- InTe (R$\bar{3}$m), self-trapped hole (STH): r2SCAN+rVV10 (remark: no self-trapped carrier was found) E$_{trap}$ 0.00 eV
- Sc2In2BN5 (R3m): r²SCAN calculated band gap 1.77 eV